DFT results

Mn4Ge in I4/m | r2SCAN, by a search for non-collinear orders | total magnetic moment allowing for noncollinear order 0.00 μB per formula unit